Simulation summary

According to r2SCAN, the titanium tantalum aluminum carbide TiTa2AlC2 [P6_3/mmc, hexagonal] has a volume of the unit cell of 154.9 Å³ and a number of formula units Z of 2. At the PBE level, CaSrTi2O6 [P4/mmm] shows a volume of the unit cell of 119.9 Å³ and a number of formula units Z of 1. According to PBEsol, In3P2Sb [I-4m2, tetragonal] has a volume of the unit cell (12 atoms) of 339.0 Å³. At the rev-vdW-DF2 level, the aluminum indium selenide AlIn2Se3 [P1, triclinic] shows a volume of the unit cell of 338.2 Å³ and a number of formula units Z of 2. At the MACE-MPA-0 (machine-learned potential) level, the Ta-Ru compound Ta2Ru3 [I4/mmm, tetragonal] shows a volume of the unit cell (10 atoms) of 158.0 Å³. At the PBEsol level, CsCl-type PdCa [Pm-3m] shows a volume of the unit cell of 41.72 Å³, a number of atoms in the cell of 2 and a volume per atom of 20.86 Å³. At the r2SCAN level, antifluorite Mg2C shows a volume of the unit cell (12 atoms) of 158.8 Å³. At the rev-vdW-DF2 level, AlB2N2P [I-4m2, tetragonal] shows a volume of the unit cell of 113.6 Å³ and a number of atoms in the cell of 12.